DFT results

BeO (P42/mnm) | PBE+D3(BJ) | ΔE relative to the WZ phase: 19.52 meV atom⁻¹
zinc blende CdTe | MACE-MPA-0 (machine-learned potential) | ΔE relative to the WZ phase: 2.01 meV atom⁻¹
rock-salt SiC (Fm-3m) | DFT-LDA (remark: doubtful: it includes the strain energy of another functional's geometry) | ΔE relative to the WZ phase: 666.4 meV atom⁻¹